Calculated properties

According to r2SCAN, the (103) surface of Pd2CuH2 in I4/mmm (remark: on the second side of (103), with the saddle 0.16 eV below the gas) has an E_a(H2(g) dissociative adsorption, r2SCAN) of 0 eV.